Within r2SCAN with HSE06 band edges, K on Ba's site in Ba3Hf2O7 (space group I4/mmm) (site 4e at 0 0 0.19) is found to have a zero-phonon energy for electron capture at a centre of charge 0 of 4.40 eV, a reorganization energy for electron capture by the q = 0 defect of 1.05 eV, a mean phonon energy E_ph for capture of an electron by the 0 charge state of 45 meV, a lower-bound estimate of the Huang–Rhys parameter S for electron trapping in charge state 0 of 23.3, a classical barrier for electron capture by multiphonon emission at a center of charge 0 of 2.65 eV and an emission maximum assuming radiative electron capture by a center of charge 0 of 3.34 eV.
O vacancy in MgCdO2 (space group R3m) (site 3a at 0 0 0.89) was studied in r2SCAN with HSE06 band edges (remark: further charges may be stable), where its zero-phonon energy for electron capture at a centre of charge +1 equals 1.14 eV, its reorganization energy for electron capture by the q = +1 defect equals 0.47 eV, its mean phonon energy E_ph for capture of an electron by the +1 charge state equals 40 meV, its lower-bound estimate of the Huang–Rhys parameter S for electron trapping in charge state +1 equals 11.8, its classical barrier for electron capture by multiphonon emission at a center of charge +1 equals 0.24 eV and its emission maximum assuming radiative electron capture by a center of charge +1 equals 0.67 eV.
A F_O center in ScCa2SbO6 (space group P21/c) (at (0.16, 0.03, 0.26) on a 4e lattice site) was studied in r2SCAN with HSE06 band edges, where its zero-phonon energy for hole capture at a centre of charge -1 equals 4.03 eV, its lattice reorganization energy λ (h⁺ capture, initial q = -1) equals 1.33 eV, its average phonon energy ⟨ħω⟩ for hole trapping at a defect of charge -1 equals 66 meV, its lower bound on the Huang–Rhys factor S for hole capture in charge state -1 equals 20.0, its classical barrier for nonradiative hole capture in charge state -1 equals 1.38 eV and its emission peak energy for radiative hole capture in charge state -1 equals 2.70 eV.
Ca vacancy in Ba3Ca2Si2N6 (space group C2/c) was studied in r2SCAN with HSE06 band edges, where its zero-phonon energy for electron capture at a centre of charge -1 equals 1.70 eV, its reorganization energy for electron capture by the q = -1 defect equals 0.38 eV, its mean phonon energy E_ph for capture of an electron by the -1 charge state equals 62 meV, its lower-bound estimate of the Huang–Rhys parameter S for electron trapping in charge state -1 equals 6.2, its classical barrier for electron capture by multiphonon emission at a center of charge -1 equals 1.13 eV and its emission maximum assuming radiative electron capture by a center of charge -1 equals 1.32 eV.
An Al_Sn center in dolomite-type MgSnB2O6 was studied in r2SCAN with HSE06 band edges (remark: further charges may be stable), where its zero-phonon energy for electron capture at a centre of charge 0 equals 4.06 eV, its reorganization energy for electron capture by the q = 0 defect equals 1.35 eV, its mean phonon energy E_ph for capture of an electron by the 0 charge state equals 100 meV, its lower-bound estimate of the Huang–Rhys parameter S for electron trapping in charge state 0 equals 13.5, its classical barrier for electron capture by multiphonon emission at a center of charge 0 equals 1.36 eV and its emission maximum assuming radiative electron capture by a center of charge 0 equals 2.71 eV.
A V_Te center in Mg3CdTe4 (magnesium cadmium telluride) (space group P-43m) was studied in r2SCAN+rVV10 with HSE06 band edges, where its zero-phonon energy for hole capture at a centre of charge +1 equals 1.63 eV, its lattice reorganization energy λ (h⁺ capture, initial q = +1) equals 1.01 eV, its average phonon energy ⟨ħω⟩ for hole trapping at a defect of charge +1 equals 13 meV, its lower bound on the Huang–Rhys factor S for hole capture in charge state +1 equals 78.1, its classical barrier for nonradiative hole capture in charge state +1 equals 0.09 eV and its emission peak energy for radiative hole capture in charge state +1 equals 0.62 eV.
Within r2SCAN with HSE06 band edges, F on O's site in scheelite-type LuVO4 (space group I41/a) is found to have a zero-phonon energy for hole capture at a centre of charge 0 of 2.78 eV, a lattice reorganization energy λ (h⁺ capture, initial q = 0) of 0.89 eV, an average phonon energy ⟨ħω⟩ for hole trapping at a defect of charge 0 of 76 meV, a classical barrier for nonradiative hole capture in charge state 0 of 1.01 eV, an emission peak energy for radiative hole capture in charge state 0 of 1.90 eV and an emission FWHM at 300 K for hole capture in charge state 0 of 0.64 eV.
Vanadium substituting for Zr in o-Zr3N4 (4c lattice site at (0.07, 0.25, 0.12) in reduced coordinates) was studied in r2SCAN with HSE06 band edges, where its zero-phonon energy for hole capture at a centre of charge 0 equals 1.42 eV, its lattice reorganization energy λ (h⁺ capture, initial q = 0) equals 0.56 eV, its average phonon energy ⟨ħω⟩ for hole trapping at a defect of charge 0 equals 70 meV, its lower bound on the Huang–Rhys factor S for hole capture in charge state 0 equals 8.0, its classical barrier for nonradiative hole capture in charge state 0 equals 0.33 eV and its emission peak energy for radiative hole capture in charge state 0 equals 0.85 eV.